Calculated properties

According to MACE-MPA-0 (machine-learned potential), Ni$_2$In$_3$ (P-3m1) has a unit cell volume (5 atoms) of 91.34 Å³.
According to PBEsol, CaPt$_3$Cu$_2$ (P6/mmm) has a unit cell volume of 99.82 Å³ and a number of formula units Z of 1.
At the PBEsol level, Lu$_2$SbBi (R-3m) shows a volume of the conventional unit cell (hexagonal axes, 12 atoms) of 334.2 Å³.
At the PBEsol level, sodium indate (R-3m) shows a volume of the conventional unit cell (hexagonal axes, Z = 3) of 148.9 Å³.
At the r2SCAN level, Zr$_2$MnCo$_2$Ga (R-3m) shows a volume of the conventional unit cell (hexagonal axes, Z = 9) of 823.0 Å³.
At the PET-OMat-S+D3(BJ) (machine-learned potential) level, Mg$_2$CdHg$_4$S$_7$ (R3m) shows a volume of the unit cell (hexagonal axes) of 1038 Å³, a number of atoms in the cell of 42 and a volume per atom of 24.72 Å³.
According to PBEsol, cubic Laves phase LuAl2 (Fd-3m) has a cell volume of 454.0 Å³, a number of formula units Z of 8 and a volume per atom of 18.92 Å³.
According to PBEsol, CuAu-type copper indium telluride has a unit cell volume of 118.4 Å³, a number of atoms in the cell of 4 and a volume per atom of 29.61 Å³.
According to LAK, δ-tantalum nitride has a volume of the conventional unit cell (Z = 4) of 87.46 Å³.
According to PBEsol, Sn$_2$SiGe$_3$N$_8$ (Pm) has a cell volume of 183.1 Å³ and a number of atoms in the cell of 14.
According to HSE06, sodium tantalate (Cmmm) has a cell volume V (20 atoms) of 256.6 Å³.
At the MACE-MPA-0 (machine-learned potential) level, aluminum antimonide (P6$_3$/mmc) shows a conventional cell volume (Z = 2) of 94.67 Å³.
According to PBEsol+D3, SrZnSi$_2$O$_6$ (R-3) has a unit cell volume (hexagonal axes, Z = 3) of 361.4 Å³.
At the EAM (force field) level, FeCo$_2$Ni$_2$ (Cm) shows a cell volume V (10 atoms) of 111.1 Å³ and a volume per atom of 11.11 Å³.
According to PET-OMat-S (machine-learned potential), BaSrZr$_2$O$_6$ (Amm2) has a unit cell volume of 297.4 Å³ and a number of formula units Z of 2.
According to r2SCAN+rVV10, nickel aluminate (Imma) has a cell volume V (28 atoms) of 257.9 Å³.
At the HSE06+D3 level, Sb2SSeTe (P2_1/m, monoclinic) shows a conventional cell volume of 292.1 Å³, a number of formula units Z of 2 and a volume per atom of 29.21 Å³.
At the r2SCAN+rVV10 level, Ba2MnS4 (I4/mmm) shows a unit cell volume of 344.1 Å³ and a number of formula units Z of 2.
According to r2SCAN, Sr$_2$CuPbTe$_4$ (P2/m) has a cell volume (8 atoms) of 271.1 Å³.
According to SevenNet-0 (machine-learned potential), LiHO (Pmc2$_1$) has a unit cell volume (12 atoms) of 99.45 Å³.
According to PBE, La$_2$MnGaO$_6$ (P2$_1$/c) has a cell volume of 248.2 Å³ and a number of atoms in the cell of 20.
According to PBEsol, Cd3HgTe4 (Amm2) has a cell volume of 579.8 Å³, a number of formula units Z of 2 and a volume per atom of 36.24 Å³.
According to SCAN, ThSnTe$_3$ (P2$_1$/m) has a cell volume of 341.1 Å³, a number of formula units Z of 2 and a volume per atom of 34.11 Å³.
At the PBE level, galena (PbS) (Fm-3m) shows a cell volume V (Z = 4) of 216.4 Å³ and a volume per atom of 27.05 Å³.